compound, symmetry, theory, m* of holes parallel to the (001) plane [m_e]
LaUO4, R-3m, r2SCAN+U, 3.1